Calculated properties

At the DFT-r2SCAN level, ScCoNiIn (F-43m) shows a magnetic moment of 0.00 μB/formula unit. At the r2SCAN+U level, Al2Be2MnNiO8 (No. 14) (remark: the magnetic order is undecided) shows a magnetic moment of 1.00 μB/formula unit.